First-principles data

crystal, symmetry, theory, remark, result
CoCaB, P4/nmm, DFT-PBEsol, -, cell volume V (Z = 2) 99.99 Å³; volume per atom 16.67 Å³
CaMnSn, P4/nmm, DFT-PBEsol, not the ground state, cell volume V (6 atoms) 142.5 Å³
ScPtCo2, P4/mmm, SevenNet-0 (machine-learned potential), doubtful: it relaxed to a cell whose proportions differ from the given one's by over 8%, unit cell volume (4 atoms) 57.24 Å³
L12 Pt₃Ti, Pm-3m, DFT-PBEsol, -, unit cell volume (4 atoms) 59.28 Å³; volume per atom 14.82 Å³
InScSiGeO₇, P1, DFT-PBE, -, unit cell volume 139.1 Å³; number of formula units Z 1
In₈BF₄₈As₇, R-3, DFT-r2SCAN, -, "cell volume (hexagonal axes, Z = 3) 2782 Å³"
Co₂Fe₂N, P4/mmm, DFT-r2SCAN, -, unit cell volume 52.85 Å³; number of atoms in the cell 5
K2ZnSnO3, P213, DFT-r2SCAN, -, unit cell volume 586.9 Å³; number of atoms in the cell 28
GeSi₁₄C₁₅, Cm, r²SCAN+rVV10, -, volume of the unit cell 624.0 Å³; number of formula units Z 2
La4Ni15Br, R-3m, DFT-r2SCAN, -, "cell volume V (hexagonal axes, Z = 3) 953.4 Å³"
CrKCl₃, P2₁/c, r²SCAN+rVV10, -, unit cell volume 477.8 Å³; number of atoms in the cell 20
YSO, Cmce, PET-MAD-S 1.6+D3(BJ) (machine-learned potential), -, cell volume 391.9 Å³; number of formula units Z 8